Simulation summary

compound  symmetry  method  valence-band spin splitting [meV]  valence-band linear Rashba/Dresselhaus spin-splitting coefficient [eV Å]  spin splitting of the conduction band [meV]  spin-splitting parameter α of the conduction band [eV Å]
KPbBrF2  Cmcm  r2SCAN with spin–orbit coupling  0.00  0.00  0.00  0.00
Cs3Au3Bi2  R-3m  r2SCAN with spin–orbit coupling  0.00  0.00  0.00  0.00
Na2Mg(SO3)2·2H2O  P-1  r2SCAN with spin–orbit coupling  0.00  0.00  0.00  0.00
C13H16N2O3  P-1  r2SCAN with spin–orbit coupling  0.00  0.00  0.00  0.00